Task: estimate the r²SCAN+U result for BiMnTeO6 in C2.
Answer: calculated least direct gap 1.53 eV

Task: estimate the r²SCAN result for NbTc in Pm-3m.
Answer: density 9.90 g/cm³, energy above competing phases -137 meV/atom, cohesive energy 6.77 eV/atom and states at Fermi level 0.27 per eV per atom

Q: What does PBE+SOC give for 4H-metallic silver (P63/mmc starting geometry) (remark: doubtful)?
A: The mean Fermi velocity is 13.70 10⁵ m/s.

Task: estimate the r²SCAN+U fit to orders, Monte Carlo result for Fe5Ti3O12 in P1 (transition: Curie).
Answer: Curie temperature by the fit to orders 165 K

Q: What does r²SCAN give for Th2B3S2 in I4/mmm?
A: The energy of formation is -1.10 eV per atom.

Q: What does PET-OMat-S (machine-learned potential) give for Cl substituting for Se in PbSnSSe in P3m1 (1 in 9) (remark: doubtful: it includes the strain energy of another functional's geometry)?
A: The substitution energy is -0.69 eV.

Q: What does HSE give for Ba3GeSi2O9 in C2/c?
A: The calculated least direct gap is 5.93 eV.

Q: What does GGA-PBE give for Sr2NH (strontium nitride hydride) in R-3m (lattice parameters set to Sr2NF values)?
A: The mean distance to the nearest neighbour is 2.638 Å and the mean distance from the H site to its 6 nearest neighbours is 2.808 Å.